formula & space group & system & method & remark & result \\
\hline
monoclinic HfO$_{2}$ & - & oxygen-vacancy-assisted migration of oxygen-site nitrogen, -1 charge state & RPA+ on HSE06's orbitals & this method missed its lab check & migration energy along the [0 1 0] direction 3.38 eV \\
monoclinic ZrO$_{2}$ & - & silver diffusing interstitially, +2 charge state, unpaired electrons: 1 & r²SCAN & this method missed its lab check & barrier to long-range migration in 3D 2.67 eV \\
zinc blende ZnS & #216 & gallium diffusing interstitially, +1 charge state & HSE06 & - & E$_{mig}$ for 3D diffusion 0.34 eV \\
θ-Al$_{2}$O$_{3}$ & - & potassium diffusing interstitially, +1 charge state & CCSD(T) embedded in RPA+ & this method missed its lab check & migration energy along the [0 1 0] direction 0.77 eV \\
Se1 Zn1 & - & zinc-vacancy-assisted migration of zinc-site gallium, -1 charge state & RPA+ on r²SCAN's orbitals & this method missed its lab check & barrier to long-range migration in 3D 1.68 eV \\
bixbyite In$_{2}$O$_{3}$ & - & vanadium diffusing interstitially, +3 charge state, unpaired electrons: 2 & r²SCAN & this method missed its lab check & barrier to long-range migration in 3D 1.69 eV \\
bixbyite Sc$_{2}$O$_{3}$ & - & nickel diffusing interstitially, +2 charge state, unpaired electrons: 2 & HSE06 & this method missed its lab check & barrier to long-range migration in 3D 1.89 eV \\
As1 Ga1 & - & gallium-vacancy-assisted migration of gallium-site titanium, -2 charge state & RPA+ on r²SCAN's orbitals & this method missed its lab check & barrier to long-range migration in 3D 1.87 eV \\
O3 Sc1 Y1 & #73 & oxygen diffusion via vacancies, ion charge: -2, path: the easiest & r²SCAN on a learned potential's paths & - & diffusion energy barrier 0.87 eV \\
Al1 As1 & - & copper diffusing interstitially, +1 charge state & RPA+ on r²SCAN's orbitals & - & barrier to long-range migration in 3D 0.38 eV \\
SiC & - & Co migration by the interstitial mechanism, 4H, charge 0, unpaired electrons: 1 & RPA+ on r²SCAN's orbitals & this method missed its lab check & (0 0 1) in-plane migration barrier 1.99 eV \\
YSc3O6 & Ia-3 & O migration by the vacancy mechanism, charge: -2, path: the easiest & HSE06 on a learned potential's paths & - & diffusion energy barrier 0.66 eV \\
ordered crystalline InGaZnO$_{4}$ & #10 & antimony diffusing interstitially, +5 charge state & r²SCAN & In r2SCAN a form with the displaced host atom further from the guest, or the host further rearranged, lies up to 0.8 eV below the lowest compact form; The lowest form's or the saddle's largest moves, in the smaller cell and then in HSE06, add up to over 0.8 Å, so HSE06's value is less sure & migration energy along [0 1 0] 2.21 eV; upper-bound estimate of the (0 0 1) in-plane migration energy barrier 2.65 eV; upper limit of the migration energy for three-dimensional diffusion 3.22 eV \\
diamond-cubic C & - & vanadium diffusing interstitially, neutral, unpaired electrons: 1 & RPA+ on HSE06's orbitals & - & barrier to long-range migration in 3D 2.02 eV \\
SiO2 & - & Zn migration by the interstitial mechanism, α-quartz, charge 0 & r²SCAN & this method missed its lab check & migration energy along the [0 0 1] direction 0.10 eV \\
bixbyite Y$_{2}$O$_{3}$ & #206 & platinum diffusing interstitially, neutral & r²SCAN & - & E$_{mig}$ for 3D diffusion 1.49 eV \\
hexagonal BN & - & lithium diffusing interstitially, +1 charge state & RPA+ on HSE06's orbitals & this method missed its lab check & (0 0 1) in-plane migration barrier 0.45 eV \\
Te1 Zn1 & - & ruthenium diffusing interstitially, neutral, unpaired electrons: 2 & RPA+ on HSE06's orbitals & The search reached its limit of time before it had tried every likely hop, so a lower path is likelier than usual; this method missed its lab check & barrier to long-range migration in 3D 0.78 eV \\
bulk 2H-WS$_{2}$ & - & titanium diffusing interstitially, +1 charge state, unpaired electrons: 3 & r²SCAN & this method missed its lab check & (0 0 1) in-plane migration barrier 0.84 eV \\
Al1 N1 & - & lanthanum diffusing interstitially, +3 charge state & RPA+ on HSE06's orbitals & In r2SCAN a form with the displaced host atom further from the guest, or the host further rearranged, lies up to 1.0 eV below the lowest compact form; r2SCAN's value in the smaller cell, where this and the later corrections are taken, differs from the larger cell's by 0.29 eV; this method missed its lab check & (0 0 1) in-plane migration barrier 1.74 eV \\
RuAl2 & Fddd & Al migration by the vacancy mechanism, path: the easiest & r²SCAN on a learned potential's paths & - & diffusion energy barrier 0.51 eV \\
rutile TiO$_{2}$ & #136 & antimony diffusing interstitially, +5 charge state & r²SCAN & r2SCAN's barrier changed by -0.58 eV from the smaller supercell to the larger, so it may not be converged in the cell's size & energy barrier for migration within the (0 0 1) plane 1.58 eV; upper limit of the migration energy for three-dimensional diffusion 2.09 eV \\
rhombohedral YOF & #166 & palladium diffusing interstitially, neutral & HSE06 & - & energy barrier for migration within the (0 0 1) plane 1.49 eV \\
HfSiO4 & - & Al migration by the interstitial mechanism, zircon-type, charge +1 & RPA+ on r²SCAN's orbitals & this method missed its lab check & barrier to long-range migration in 3D 1.93 eV \\